formula, space group, theory, result
Cs3Ag2F9 (cesium silver fluoride), P-3m1, r2SCAN, V_zz at the Ag nucleus 0.36 ×10²¹ V/m²; quadrupole asymmetry parameter for silver 0.00
antiperovskite K3OI (100)/tetragonal Sr4As2O (001) stack, -, r2SCAN+rVV10 with HSE06 band edges, valence band offset E_v(film) − E_v(substrate) -1.68 eV; conduction band offset E_c(film) − E_c(substrate) -1.07 eV